| Compound | Symmetry | Functional | States at Fermi level with spin-orbit coupling [per eV per atom] |
|---|---|---|---|
| Cr<sub>5</sub>Se<sub>6</sub>Te<sub>2</sub> | C2/m, No. 12 | DFT (r2SCAN) | 0.21 |
| Au<sub>2</sub>Ba<sub>2</sub>Bi<sub>3</sub> | C2/m, No. 12 | r2SCAN+rVV10 | 0.34 |